{"formula": "Tl₄TiSe₄", "sg": "P2₁/c", "xc": "r2SCAN+rVV10", "enthalpy of formation [eV atom⁻¹]": -0.76}
{"formula": "Rb₅ZnGeBr₃", "sg": "P2₁/m", "xc": "r2SCAN", "enthalpy of formation [eV atom⁻¹]": -1.24}
{"formula": "W2RuCo", "sg": "P4/mmm", "xc": "r2SCAN", "enthalpy of formation [eV atom⁻¹]": 0.14}
{"formula": "SrHfAs₂O₈", "sg": "P3̄m1", "xc": "PBEsol", "enthalpy of formation [eV atom⁻¹]": -2.21}